Simulation summary

Calculations on intermetallic Li<sub>3</sub>LaBi<sub>2</sub> in P-3m1 with DFT (r2SCAN) yield a bulk modulus K of 39 GPa.
Calculations on Cd<sub>3</sub>S<sub>3</sub>TeZn in P3m1 with Stillinger-Weber (force field) (remark: without LO-TO splitting) yield a highest-frequency Γ mode without LO–TO splitting of 439 cm-1.